DFT results

## RuK2Te3O12 (R-3m)
DFT (r2SCAN) results
distance to the next valence band of its spin: 0.51 eV

## PbNiS2O8 (C2/m)
r²SCAN+U results
distance to the next valence band of its spin: 0.05 eV

## NH4NiMoSe4 (P1)
r²SCAN+rVV10 results
distance to the next valence band of its spin: 0.32 eV

## Al2CuAc3O9 (P-3m1)
DFT (r2SCAN) results
distance to the next valence band of its spin: 0.15 eV

## PuCdTlCl6 (P-31c)
r²SCAN+rVV10 results
distance to the next valence band of its spin: 0.00 eV
distance to the valence top of the other spin: 1.53 eV

## KInVCl6 (P-31c)
r²SCAN+U+rVV10 results
distance to the next valence band of its spin: 0.00 eV

## Cu3Ti2Nb2O12 (C2/m)
DFT (r2SCAN) results
distance to the next valence band of its spin: 0.00 eV

## UTl2RbSe4 (P2/m)
r²SCAN+rVV10 results
distance to the next valence band of its spin: 0.01 eV

## cobalt(III) phosphate (CoPO4) (Pnma)
r²SCAN+U results
distance to the next valence band of its spin: 0.00 eV

## IrGdBa3O6 (R-3c)
DFT (r2SCAN) results
distance to the next valence band of its spin: 0.00 eV

## CoFe2V3P6O24 (P1)
r²SCAN+U results
distance to the next valence band of its spin: 0.18 eV
distance to the valence top of the other spin: 0.01 eV